Calculated properties

* Pt2Cu2Zn (R-3m): DFT (PBEsol) cell volume (hexagonal axes) 201.1 Å³, number of atoms in the cell 15, volume per atom 13.40 Å³
* Ti₂Ca₃O₇ (I4/mmm): DFT (PBEsol) cell volume (24 atoms) 284.4 Å³
* CaTi4Sn3O12 (P21/m): r2SCAN meta-GGA cell volume 572.8 Å³, number of atoms in the cell 40
* Bi₂O₂Se (I4/mmm): optB88-vdW cell volume (10 atoms) 193.4 Å³, volume per atom 19.34 Å³
* La2Pd4InSi3 (P-4m2): r2SCAN meta-GGA cell volume 193.7 Å³, number of atoms in the cell 10
* Ta₃HfC₄ (C2/m): r2SCAN meta-GGA cell volume 182.7 Å³, number of atoms in the cell 16
* Ir₅CoV₆ (C2/m): r2SCAN meta-GGA cell volume (24 atoms) 323.0 Å³
* K2LiP (Cmcm): PET-MAD-S 1.6 (machine-learned potential) cell volume (16 atoms) 453.4 Å³, volume per atom 28.33 Å³